DFT results

1. Ti2N2F [I4/mmm]: PBEsol+DMFT at 600 K, paramagnetic mass renormalisation factor within DMFT 1.18, electronic specific heat coefficient γ per formula unit from dynamical mean-field theory 6.1 mJ/(mol K²), DMFT local moment μ_loc (instantaneous) 1.328 μ_B, long-time μ_loc (DMFT) 0.09 μ_B, DMFT-calculated electronic gap of the paramagnet 0.0 eV